Computed values

| formula | symmetry | method | unit cell volume [Å³] | number of atoms in the cell |
|---|---|---|---|---|
| AlCuTe2 | P3m1 | r2SCAN | 110.4 | 4 |